Simulation summary

1. monoclinic Hg₂Zn₄SSe₅ [#8]: HSE06 unit cell volume 589.0 Å³, number of atoms in the cell 24, volume per atom 24.54 Å³
2. rhombohedral Pb₃SnS₃Se [#160]: HSE06 unit cell volume (hexagonal axes, 24 atoms) 641.8 Å³
3. hexagonal ZrTiSi [#189]: r2SCAN unit cell volume (Z = 3) 158.3 Å³
4. cubic K₂PtF₆ [#225]: r2SCAN unit cell volume 558.7 Å³, number of atoms in the cell 36
5. triclinic C₅H₄N₂O₃Se₂ [#2]: HSE06+D3 unit cell volume (Z = 2) 386.9 Å³, volume per atom 12.09 Å³
6. tetragonal URhSi₅ [#123]: PBEsol unit cell volume (Z = 1) 108.7 Å³
7. orthorhombic LuInS₃ [#36]: r2SCAN+D3(BJ) unit cell volume (20 atoms) 496.2 Å³
8. trigonal Sn₂GeSeTe₂ [#156]: PBEsol unit cell volume (Z = 1) 167.4 Å³
9. α-LaC₂: revPBE+D3 unit cell volume 99.78 Å³, number of formula units Z 2
10. orthorhombic Zr₄Si₃GeTe₂Se₂ [#42]: SG4 (remark: doubtful: it relaxed to a cell whose proportions differ from the given one's by over 8%) unit cell volume 931.2 Å³, number of formula units Z 4, volume per atom 19.40 Å³
11. full-Heusler Ru₂MnSi: r2SCAN+D4 unit cell volume 202.1 Å³, number of formula units Z 4
12. monoclinic PrZn₃WN₅ [#4]: r2SCAN unit cell volume 1081 Å³, number of atoms in the cell 80, volume per atom 13.51 Å³